Computed values

Within r2SCAN, tetragonal SnAuCu [I4/mmm, no. 139] is found to have a CIE 1976 lightness of 90, an a* value of 0.00, a color parameter b* of 6 and a metric chroma C*ab of 6. monoclinic In5Pd7 [C2/m, no. 12] was studied in r2SCAN, where its CIE 1976 lightness equals 79, its a* value equals 2, its color parameter b* equals 10 and its metric chroma C*ab equals 10. Within r2SCAN, hexagonal AlTi4CO2 [P63/mmc, no. 194] is found to have a CIE 1976 lightness of 78, an a* value of 2, a color parameter b* of 5 and a metric chroma C*ab of 5. Within r2SCAN, TiV5Mn4 [P4/mmm] is found to have a CIE 1976 lightness of 75, an a* value of 1, a color parameter b* of -2 and a metric chroma C*ab of 2. Within r2SCAN, tetragonal Ga2Pd2Ca [P4/nmm, no. 129] is found to have a CIE 1976 lightness of 88, an a* value of -2, a color parameter b* of 11 and a metric chroma C*ab of 12. cubic Sc5MgSe8 [F-43m, no. 216] was studied in r2SCAN+rVV10, where its CIE 1976 lightness equals 56, its a* value equals 0.00, its color parameter b* equals -12 and its metric chroma C*ab equals 12. orthorhombic AgY6S4 [Cmcm, no. 63] was studied in r2SCAN, where its CIE 1976 lightness equals 75, its a* value equals 6, its color parameter b* equals 19 and its metric chroma C*ab equals 20. Within r2SCAN+rVV10, tetragonal Pd3YBa2Sb4 [P-4m2, no. 115] is found to have a CIE 1976 lightness of 66, an a* value of 0.00, a color parameter b* of -6 and a metric chroma C*ab of 6. SrIn2Ga [Amm2] was studied in r2SCAN, where its CIE 1976 lightness equals 85, its a* value equals -1, its color parameter b* equals -2 and its metric chroma C*ab equals 2. orthorhombic Al4ZnMg [Cmc21, no. 36] was studied in r2SCAN, where its CIE 1976 lightness equals 94, its a* value equals -1, its color parameter b* equals -2 and its metric chroma C*ab equals 2. Within r2SCAN, tetragonal GaZn4Pt5 [P4/mmm, no. 123] is found to have a CIE 1976 lightness of 79, an a* value of 1, a color parameter b* of 7 and a metric chroma C*ab of 7. Within r2SCAN, monoclinic Y6Si2AsSe3 [C2/m, no. 12] is found to have a CIE 1976 lightness of 64, an a* value of 2, a color parameter b* of 2 and a metric chroma C*ab of 3. tetragonal AgPd3Ca2Ge4 [P-4m2, no. 115] was studied in r2SCAN, where its CIE 1976 lightness equals 86, its a* value equals -3, its color parameter b* equals 16 and its metric chroma C*ab equals 16. tetragonal IrLa5S4 [I4/m, no. 87] was studied in r2SCAN+rVV10, where its CIE 1976 lightness equals 52, its a* value equals 11, its color parameter b* equals -15 and its metric chroma C*ab equals 19. Ru4AlSi3 [I4/mmm] was studied in r2SCAN, where its CIE 1976 lightness equals 67, its a* value equals -2, its color parameter b* equals -5 and its metric chroma C*ab equals 5. monoclinic Zn3Pt2La [C2/m, no. 12] was studied in r2SCAN, where its CIE 1976 lightness equals 81, its a* value equals 2, its color parameter b* equals 10 and its metric chroma C*ab equals 10. Within r2SCAN, tetragonal GaRuBaP [P4/nmm, no. 129] is found to have a CIE 1976 lightness of 74, an a* value of 1, a color parameter b* of 10 and a metric chroma C*ab of 11. orthorhombic NbSrO3 [Cmcm, no. 63] was studied in r2SCAN, where its CIE 1976 lightness equals 64, its a* value equals -3, its color parameter b* equals 36 and its metric chroma C*ab equals 36. orthorhombic AlLa12Si5 [Immm, no. 71] was studied in r2SCAN, where its CIE 1976 lightness equals 80, its a* value equals -1, its color parameter b* equals 3 and its metric chroma C*ab equals 3. trigonal PdIrRh [P-3m1, no. 164] was studied in r2SCAN, where its CIE 1976 lightness equals 91, its a* value equals 0.00, its color parameter b* equals 2 and its metric chroma C*ab equals 2. Within r2SCAN, Eu3Ag2 [P4/mbm] is found to have a CIE 1976 lightness of 80, an a* value of 0.00, a color parameter b* of 4 and a metric chroma C*ab of 4. Within r2SCAN, orthorhombic Au3RhSc4 [Pmmm, no. 47] is found to have a CIE 1976 lightness of 66, an a* value of 11, a color parameter b* of 11 and a metric chroma C*ab of 16. Within r2SCAN, cubic Rh4YSr [F-43m, no. 216] is found to have a CIE 1976 lightness of 84, an a* value of 5, a color parameter b* of 11 and a metric chroma C*ab of 12. orthorhombic Al3Pt4Sc2 [Cmce, no. 64] was studied in r2SCAN, where its CIE 1976 lightness equals 76, its a* value equals 2, its color parameter b* equals 7 and its metric chroma C*ab equals 8. monoclinic Pt6Y2Si [C2/m, no. 12] was studied in r2SCAN, where its CIE 1976 lightness equals 79, its a* value equals 1, its color parameter b* equals 2 and its metric chroma C*ab equals 2. cubic InZnZr6 [Pm-3, no. 200] was studied in r2SCAN, where its CIE 1976 lightness equals 83, its a* value equals 3, its color parameter b* equals -1 and its metric chroma C*ab equals 3. Within r2SCAN, tetragonal InZnMg2Ba [I4mm, no. 107] is found to have a CIE 1976 lightness of 82, an a* value of 0.00, a color parameter b* of 5 and a metric chroma C*ab of 5. Within r2SCAN, tetragonal Pt12TaMg3 [P4/mmm, no. 123] is found to have a CIE 1976 lightness of 85, an a* value of -2, a color parameter b* of 3 and a metric chroma C*ab of 4. monoclinic Bi2Ba [C2/m, no. 12] was studied in r2SCAN+rVV10, where its CIE 1976 lightness equals 74, its a* value equals -1, its color parameter b* equals 2 and its metric chroma C*ab equals 2. Within r2SCAN+rVV10, Cu2MgSbSe4 [I-42m] is found to have a CIE 1976 lightness of 63, an a* value of -1, a color parameter b* of 0.00 and a metric chroma C*ab of 1. tetragonal AgCuIr [P4/nmm, no. 129] was studied in r2SCAN, where its CIE 1976 lightness equals 86, its a* value equals -1, its color parameter b* equals 3 and its metric chroma C*ab equals 3. Within r2SCAN, orthorhombic AuPt2Y3 [Cmmm, no. 65] is found to have a CIE 1976 lightness of 70, an a* value of -1, a color parameter b* of 13 and a metric chroma C*ab of 13.